DFT results

- CaYPt4 [F-43m]: r2SCAN wavelength at the reflectance minimum 660 nm, reflectance at the dip 51 %
- CoGaGe₂ [Cmcm]: r2SCAN wavelength at the reflectance minimum 510 nm, reflectance at the dip 54 %
- MgSc₂NbN₄ [P2/m]: r2SCAN wavelength at the reflectance minimum 660 nm, reflectance at the dip 15 %
- La₄Rh₂Au [I4̄2d]: r2SCAN wavelength at the reflectance minimum 540 nm, reflectance at the dip 49 %